Compound	Space group	System	Functional	Result
CaSc$_2$ZrO$_6$	R3, no. 146	at a pressure of 7.5 GPa	PBEsol	softest optical mode frequency at q = 0 (negative if unstable) 184.3 cm-1; mean high-frequency relative permittivity 4.589; isotropically averaged refractive index n(λ → ∞) 2.142; birefringence Δn (n$_e$ − n$_o$) -0.082
ScZn$_2$Ge$_3$	P3m1, no. 156	-	r²SCAN	mass density 5.66 g/cm^3; energy relative to competing phases 38 meV/atom; cohesion energy 3.38 eV atom⁻¹; D(E$_F$) 0.14 per eV per atom
Cs$_4$MgCdGe$_2$	C2/m, no. 12	keeping the Cs$_4$MgCdPb$_2$ lattice	r²SCAN	average nearest-neighbor distance 3.363 Å; mean Ge-site bond distance (CN = 2) 2.644 Å
ZnFeO2	Amm2	-	spin-polarised G₀W₀@HSE06 (with r2SCAN+U's spin-orbit coupling added)	conduction-band-edge exchange splitting ΔE$_{ex}$ (G₀W₀/HSE06 + SOC) 0.00 eV; E$_g$ (HSE06+G0W0+SOC) 1.25 eV; HSE06+G0W0+SOC energy of the lowest empty d level relative to the conduction band minimum 3.19 eV
Ca$_3$TeS$_2$	P$\bar{3}$m1, no. 164	-	r2SCAN+rVV10 and r2SCAN	mean energy of the longitudinal polar phonons 38 meV
Pt$_3$In$_8$Ga	Pm$\bar{3}$m, no. 221	substitutional Co on the Pt site, 1 out of 6	PBEsol	energy of substitution 1.66 eV
In$_3$Ga$_4$AlP$_8$	Pm, no. 6	sheared by +2.25% between the [100] and [010] axes	GFN1-xTB (tight binding)	strain energy 0.867 meV/atom; τ 0.531 GPa
CsCl-type CoSi	Pm-3m	-	r²SCAN	1D u$_{rms}$(Co) at 298 K 0.064 Å; 1D u$_{rms}$(Si) at 298 K 0.065 Å
Ba$_5$Mg	P4/mmm, no. 123	-	PET-OMat-S (machine-learned potential)	modulus of rigidity (Hill average) 5.93 GPa; E$_{VRH}$ 14.70 GPa; relative total energy (C2/m phase taken as zero) -14.90 meV/atom; Hill-averaged Poisson ratio 0.239; longitudinal sound velocity v$_l$ (polycrystalline) 2.248 km s⁻¹; isotropic aggregate V$_S$ 1.317 km s⁻¹
CdGa$_2$SnAs$_4$ (001) surface	I$\bar{4}$2m, no. 121	top layer half a layer of Ga, then 2 As, from the bulk band edges	r2SCAN+rVV10	E$_{vac}$ − E$_{VBM}$ 4.83 eV
YZrCu$_4$Si$_4$	P4/mmm, no. 123	-	r²SCAN	Y 4d projected DOS at the Fermi level (states/eV per Y atom) 0.46; Zr 4d projected DOS at the Fermi level (states/eV per Zr atom) 0.71; Cu 3d projected DOS at the Fermi level (states/eV per Cu atom) 0.060; Si 3p projected DOS at the Fermi level (states/eV per Si atom) 0.14
Ba3InO	Pm-3m	-	r2SCAN+rVV10	saturation magnetization 0.053 T; Fermi-level spin polarization -38 %